compound & symmetry & functional & result \\
\hline
L21 Ni2NbAl & - & r²SCAN & nickel 3d density of states at the Fermi energy per eV per nickel atom 0.56; niobium 4d density of states at the Fermi energy per eV per niobium atom 0.74; aluminum 3p density of states at the Fermi energy per eV per aluminum atom 0.21 \\
strontium lanthanum nickel antimonide SrLaNi2Sb2 & P-3m1 & r²SCAN & strontium 4d density of states at the Fermi energy per eV per strontium atom 0.11; lanthanum 5d density of states at the Fermi energy per eV per lanthanum atom 0.23; lanthanum 4f density of states at the Fermi energy per eV per lanthanum atom 0.046; nickel 3d density of states at the Fermi energy per eV per nickel atom 0.45; antimony 5s density of states at the Fermi energy per eV per antimony atom 0.009; antimony 5p density of states at the Fermi energy per eV per antimony atom 0.25 \\